Task: estimate the r2SCAN+rVV10 result for monoclinic Rb2SnTe4 [P2_1/m].
Answer: ρ_calc 4.59 g/cm³, formation energy ΔEcp relative to the most competing phases 69 meV atom⁻¹ and atomization energy per atom 2.84 eV per atom

Q: What does r2SCAN give for tetragonal NbPt2V [P4/mmm]?
A: The Nb 4d partial density of states at the Fermi level per eV per Nb atom is 0.57, the V 3d partial density of states at the Fermi level per eV per V atom is 1.05 and the Pt 5d partial density of states at the Fermi level per eV per Pt atom is 0.18.

Q: What does r2SCAN give for Hf3FeRu2 [P4/mmm]?
A: The ρλ product along the least favorable axis is 45.7 ×10⁻¹⁶ Ω m².

Task: estimate the HSE06 result for monoclinic Br6RbScTi [C2/c].
Answer: theoretical lowest direct bandgap 2.21 eV